r2SCAN+rVV10 run on LaCuPCl (R-3m, rhombohedral) finished: me* = 0.80 m_e
r2SCAN+rVV10 run on GaRhF6 (C2/m, monoclinic) finished: me* = 3.40 m_e
r2SCAN+rVV10 run on C10H8N4O2 (P2_1/c, monoclinic) finished: me* = 36.00 m_e
r2SCAN meta-GGA run on KEuPO4 (Pnma, orthorhombic) finished: me* = 0.49 m_e
r2SCAN+rVV10 run on Ag2SnTe2 (Pm, monoclinic) finished: me* = 0.27 m_e
r2SCAN meta-GGA run on Cd2Nb2S7 (C2/m) finished: me* = 0.44 m_e
r2SCAN+U run on RbCr5O8 (C2/m, monoclinic) finished: me* = 7.60 m_e
GGA-PBEsol run on Ba2ScAl3O8 (P3, trigonal) finished: me* = 0.45 m_e